DFT results

1. intermetallic Cu12In3Sn [P4/mmm]: r2SCAN volume 13.9 Å³ per atom